## BaCaPt2Sn2 (P-3m1, No. 164)
r²SCAN results
elastic constant C11: 134 GPa
elastic constant C12: 58.0 GPa
elastic constant C13: 42.3 GPa
elastic constant C33: 70.0 GPa
elastic constant C44: 21.3 GPa
elastic constant C14: 4.4 GPa

## V6FeGe (Pm-3, No. 200)
r²SCAN results
elastic constant C11: 340 GPa
elastic constant C12: 109 GPa
elastic constant C44: 83.0 GPa

## ScTaCo4 (F-43m, No. 216)
r²SCAN results
elastic constant C11: 271 GPa
elastic constant C12: 141 GPa
elastic constant C44: 96.3 GPa

## orthorhombic La2Ti2O7 (Cmc21, No. 36)
r²SCAN results
elastic constant C11: 323 GPa
elastic constant C12: 95.3 GPa
elastic constant C13: 154 GPa
elastic constant C22: 217 GPa
elastic constant C23: 60.3 GPa
elastic constant C33: 193 GPa

## Na5Pr4Ge4O16F (I-4, No. 82)
r²SCAN results
elastic constant C11: 132 GPa
elastic constant C12: 71.8 GPa
elastic constant C13: 60.7 GPa
elastic constant C33: 144 GPa
elastic constant C44: 42.4 GPa
elastic constant C66: 33.1 GPa

## Li8CoO6 (P63cm, No. 185)
r2SCAN+U and HSE06 results
elastic constant C11: 146 GPa
elastic constant C12: 51.0 GPa
elastic constant C13: 45.4 GPa
elastic constant C33: 144 GPa
elastic constant C44: 57.2 GPa

## Ca2HgO2Br2 (C2/m, No. 12)
r²SCAN results
elastic constant C44: 5.9 GPa
elastic constant C55: 14.3 GPa
elastic constant C66: 10.5 GPa
elastic constant C15: 12.3 GPa
elastic constant C25: -0.5 GPa
elastic constant C35: 6.2 GPa

## BaAg2SnTeSe3 (P1, No. 1)
r2SCAN+rVV10 results
elastic constant C44: 13.5 GPa
elastic constant C55: 14.9 GPa
elastic constant C66: 14.9 GPa
elastic constant C14: 3.9 GPa
elastic constant C15: -6.1 GPa
elastic constant C16: -6.1 GPa

## monoclinic AgSbS2 (C2/c, No. 15)
r²SCAN results
elastic constant C44: 10.6 GPa
elastic constant C55: 11.6 GPa
elastic constant C66: 16.4 GPa
elastic constant C15: -7.0 GPa
elastic constant C25: -1.6 GPa
elastic constant C35: -5.3 GPa

## KHg(SCN)3 (P21/m)
r²SCAN results
elastic constant C11: 22.4 GPa
elastic constant C12: 6.9 GPa
elastic constant C13: 4.2 GPa
elastic constant C22: 20.1 GPa
elastic constant C23: 10.4 GPa
elastic constant C33: 29.0 GPa

## ZnInGaTe2S2 (C2, No. 5)
r2SCAN+rVV10 results
elastic constant C11: 92.6 GPa
elastic constant C12: 32.5 GPa
elastic constant C13: 14.2 GPa
elastic constant C22: 51.9 GPa
elastic constant C23: 31.5 GPa
elastic constant C33: 66.4 GPa

## NbS3 (P21/c, No. 14)
r2SCAN+rVV10 results
elastic constant C44: 8.9 GPa
elastic constant C55: 23.1 GPa
elastic constant C66: 34.6 GPa
elastic constant C15: -0.4 GPa
elastic constant C25: 0.6 GPa
elastic constant C35: 1.1 GPa